With r²SCAN shifted to the HSE06 gap, we obtain for WZnSrBaO6 (F-43m) a refractive index at long wavelengths of 2.11, an electronic permittivity of 4.46, a refractive index at 589 nm of 2.17, a Abbe number of 27, an onset of direct absorption at 1 per μm of 4.71 eV and a calculated onset above band gap of 0.19 eV.

Calculations on M'-type ytterbium orthotantalate with r²SCAN shifted to the HSE06 gap yield a refractive index at long wavelengths of 1.95, an electronic permittivity of 3.79, a refractive index at 589 nm of 1.97, a birefringence at long wavelengths of 0.086, a birefringence at 589 nm of 0.090 and a Abbe number of 60.

With r²SCAN+rVV10 shifted to the HSE06 gap, we obtain for PbGe3S4 (Pm) a refractive index at long wavelengths of 3.33, an electronic permittivity of 11.1, a refractive index at 589 nm of 4.03, a birefringence at long wavelengths of 0.109, a birefringence at 589 nm of 0.415 and an onset of direct absorption at 1 per μm of 1.82 eV.

Calculations on calcite lutetium orthoborate with r²SCAN shifted to the HSE06 gap yield a refractive index at long wavelengths of 1.78, an electronic permittivity of 3.16, a refractive index at 589 nm of 1.80, a birefringence at long wavelengths of 0.054, a birefringence at 589 nm of 0.056 and a Abbe number of 66.

Calculations on AuMnCs2S4 (Amm2) with r²SCAN+rVV10 shifted to the HSE06 gap yield a refractive index at long wavelengths of 2.08, an electronic permittivity of 4.35, a refractive index at 589 nm of 2.26, a birefringence at long wavelengths of 0.690, a birefringence at 589 nm of 0.944 and an onset of direct absorption at 1 per μm of 3.02 eV.

Calculations on TiCrSr2O6 (C2/m) with r²SCAN+U shifted to the HSE06 gap yield a refractive index at long wavelengths of 2.39, an electronic permittivity of 5.72, a refractive index at 589 nm of 2.44, an onset of direct absorption at 1 per μm of 1.60 eV, a calculated onset above band gap of 0.10 eV and an onset of direct absorption at 10 per μm of 3.07 eV.

Calculations on AgGdSrTe3 (Cmcm) with r²SCAN+rVV10 shifted to the HSE06 gap yield a refractive index at long wavelengths of 2.87, an electronic permittivity of 8.24, a refractive index at 589 nm of 3.37, a birefringence at long wavelengths of 0.025, a birefringence at 589 nm of 0.076 and an onset of direct absorption at 1 per μm of 1.77 eV.

Calculations on PdP2O7 (P2_1/c) with r²SCAN shifted to the HSE06 gap yield a refractive index at long wavelengths of 2.12, an electronic permittivity of 4.48, a refractive index at 589 nm of 2.28, a birefringence at long wavelengths of 0.202, a birefringence at 589 nm of 0.302 and an onset of direct absorption at 1 per μm of 2.90 eV.

Calculations on AuCsSe2S (C2/c) with r²SCAN+rVV10 shifted to the HSE06 gap yield a refractive index at long wavelengths of 2.49, an electronic permittivity of 6.22, a refractive index at 589 nm of 2.81, a birefringence at long wavelengths of 0.280, a birefringence at 589 nm of 0.377 and an onset of direct absorption at 1 per μm of 2.35 eV.

Calculations on SnLiRbSe2 (C2/m) with r²SCAN+rVV10 shifted to the HSE06 gap yield a refractive index at long wavelengths of 2.46, an electronic permittivity of 6.07, a refractive index at 589 nm of 2.80, a birefringence at long wavelengths of 0.425, a birefringence at 589 nm of 0.699 and an onset of direct absorption at 1 per μm of 2.23 eV.

With r²SCAN+U shifted to the HSE06 gap, we obtain for RbK2CoO4 (I-42m) a refractive index at long wavelengths of 1.91, an electronic permittivity of 3.64, a refractive index at 589 nm of 2.14, a birefringence at long wavelengths of 0.241, a birefringence at 589 nm of 0.395 and an onset of direct absorption at 1 per μm of 2.40 eV.

With r²SCAN shifted to the HSE06 gap, we obtain for W2Bi3SbO12 (P1) a refractive index at long wavelengths of 2.34, an electronic permittivity of 5.47, a refractive index at 589 nm of 2.43, a birefringence at long wavelengths of 0.063, a birefringence at 589 nm of 0.080 and a Abbe number of 20.

With r²SCAN+rVV10 shifted to the HSE06 gap, we obtain for KCdPdCl6 (C2) a refractive index at long wavelengths of 1.91, an electronic permittivity of 3.65, a refractive index at 589 nm of 2.00, a birefringence at long wavelengths of 0.073, a birefringence at 589 nm of 0.169 and an onset of direct absorption at 1 per μm of 2.01 eV.

With r²SCAN shifted to the HSE06 gap, we obtain for MoTh3N6 (Cmc2_1) a refractive index at long wavelengths of 2.67, an electronic permittivity of 7.12, a refractive index at 589 nm of 2.82, a birefringence at long wavelengths of 0.075, a birefringence at 589 nm of 0.089 and a Abbe number of 14.

With r²SCAN+rVV10 shifted to the HSE06 gap, we obtain for C22H12S (P2_1) a refractive index at long wavelengths of 2.21, an electronic permittivity of 4.89, a refractive index at 589 nm of 2.60, a birefringence at long wavelengths of 0.847, a birefringence at 589 nm of 1.494 and an onset of direct absorption at 1 per μm of 2.60 eV.

With r²SCAN shifted to the HSE06 gap, we obtain for LaLi2NaP2 (P-3m1) a refractive index at long wavelengths of 2.97, an electronic permittivity of 8.85, a refractive index at 589 nm of 3.80, a birefringence at long wavelengths of 0.004, a birefringence at 589 nm of 0.237 and an onset of direct absorption at 1 per μm of 1.74 eV.

Calculations on K3LuAs2 (Ibam) with r²SCAN+rVV10 shifted to the HSE06 gap yield a refractive index at long wavelengths of 2.33, an electronic permittivity of 5.45, a refractive index at 589 nm of 2.71, a birefringence at long wavelengths of 0.128, a birefringence at 589 nm of 0.197 and an onset of direct absorption at 1 per μm of 2.35 eV.

Calculations on AmS2Cl2 (C2/m) with r²SCAN+rVV10 shifted to the HSE06 gap yield a refractive index at long wavelengths of 3.02, an electronic permittivity of 9.10, a birefringence at long wavelengths of 0.848, a birefringence at 589 nm of 0.874 and an onset of direct absorption at 1 per μm of 0.74 eV.

Calculations on CuK3O3 (P-1) with r²SCAN shifted to the HSE06 gap yield a refractive index at long wavelengths of 1.92, an electronic permittivity of 3.70, a refractive index at 589 nm of 2.09, a birefringence at long wavelengths of 0.494, a birefringence at 589 nm of 0.787 and an onset of direct absorption at 1 per μm of 2.73 eV.

With r²SCAN shifted to the HSE06 gap, we obtain for KCO2N6 (P-1) a refractive index at long wavelengths of 1.74, an electronic permittivity of 3.03, a refractive index at 589 nm of 1.78, a birefringence at long wavelengths of 0.319, a birefringence at 589 nm of 0.347 and a Abbe number of 25.

In the lab, BaO2 (I4/mmm) shows a refractive index of 1.775 (at 589 nm, middle principal value). With r²SCAN shifted to the HSE06 gap, we obtain for BaO2 (Cmce) a refractive index at long wavelengths of 1.81, an electronic permittivity of 3.27, a refractive index at 589 nm of 1.84, a birefringence at long wavelengths of 0.120, a birefringence at 589 nm of 0.126 and a Abbe number of 39.

Calculations on RuNaKF6 (P-31c) with r²SCAN shifted to the HSE06 gap yield a refractive index at long wavelengths of 1.47, an electronic permittivity of 2.17, a refractive index at 589 nm of 1.49, a birefringence at long wavelengths of 0.017, a birefringence at 589 nm of 0.022 and an onset of direct absorption at 1 per μm of 2.57 eV.

Calculations on PaCeAsN2 (I4mm) with r²SCAN shifted to the HSE06 gap yield a refractive index at long wavelengths of 4.31, an electronic permittivity of 18.5, a refractive index at 589 nm of 3.45, a birefringence at long wavelengths of 0.481, a birefringence at 589 nm of 0.335 and an onset of direct absorption at 1 per μm of 0.83 eV.

Calculations on PaIn2TlBr8 (P2/m) with r²SCAN+rVV10 shifted to the HSE06 gap yield a refractive index at long wavelengths of 2.12, an electronic permittivity of 4.49, a refractive index at 589 nm of 2.05, a birefringence at long wavelengths of 0.144, a birefringence at 589 nm of 0.407 and an onset of direct absorption at 1 per μm of 1.73 eV.

Calculations on HBr3 (P-1) with r²SCAN+rVV10 shifted to the HSE06 gap yield a refractive index at long wavelengths of 2.11, an electronic permittivity of 4.47, a refractive index at 589 nm of 2.27, a birefringence at long wavelengths of 1.116, a birefringence at 589 nm of 1.427 and an onset of direct absorption at 1 per μm of 2.98 eV.

With r²SCAN+rVV10 shifted to the HSE06 gap, we obtain for C22H22MnN8O6S2 (P-1) a refractive index at long wavelengths of 1.69, an electronic permittivity of 2.85, a refractive index at 589 nm of 1.72, a birefringence at long wavelengths of 0.114, a birefringence at 589 nm of 0.130 and a Abbe number of 30.

Calculations on Rb2SbClF6 (C2/m) with r²SCAN shifted to the HSE06 gap yield a refractive index at long wavelengths of 1.43, an electronic permittivity of 2.04, a refractive index at 589 nm of 1.44, a birefringence at long wavelengths of 0.018, a birefringence at 589 nm of 0.017 and a Abbe number of 50.

With r²SCAN+rVV10 shifted to the HSE06 gap, we obtain for C14H18CuIN4S2 (C2/c) a refractive index at long wavelengths of 1.86, an electronic permittivity of 3.46, a refractive index at 589 nm of 1.93, a birefringence at long wavelengths of 0.124, a birefringence at 589 nm of 0.140 and a Abbe number of 15.

With r²SCAN+rVV10 shifted to the HSE06 gap, we obtain for NpTmCs2Se4 (P2/m) a refractive index at long wavelengths of 2.33, an electronic permittivity of 5.43, a refractive index at 589 nm of 2.52, a birefringence at long wavelengths of 0.243, a birefringence at 589 nm of 0.275 and an onset of direct absorption at 1 per μm of 1.53 eV.

Calculations on BiAuIn4Se8 (R3m) with r²SCAN+rVV10 shifted to the HSE06 gap yield a refractive index at long wavelengths of 3.52, an electronic permittivity of 12.4, a refractive index at 589 nm of 3.61, a birefringence at long wavelengths of 0.161, a birefringence at 589 nm of 0.060 and an onset of direct absorption at 1 per μm of 0.57 eV.

Calculations on CoCl2·H2O (Pna2_1) with r²SCAN+U+rVV10 shifted to the HSE06 gap yield a refractive index at long wavelengths of 1.75, an electronic permittivity of 3.08, a refractive index at 589 nm of 1.78, a birefringence at long wavelengths of 0.026, a birefringence at 589 nm of 0.028 and a Abbe number of 41.

With r²SCAN+rVV10 shifted to the HSE06 gap, we obtain for Bi2YCs3S6 (C2/m) a refractive index at long wavelengths of 2.53, an electronic permittivity of 6.41, a refractive index at 589 nm of 2.74, a birefringence at long wavelengths of 0.173, a birefringence at 589 nm of 0.245 and an onset of direct absorption at 1 per μm of 3.21 eV.